First-principles data

MoNb7 (0 0 1) surface in P4/mmm, terminated by Nb over Nb, Nb, Nb and Mo and, on the other side, terminated by Nb over Nb, Nb and Mo | r²SCAN | γ_avg: 2.48 J m⁻² | mean tensile surface stress τ (in-plane average): 0.3 N/m
Ag4TeO5 in I4/m | r²SCAN | C11: 116 GPa | C12: 58.6 GPa | C13: 76.5 GPa | C33: 231 GPa | C44: 29.0 GPa | C66: 31.9 GPa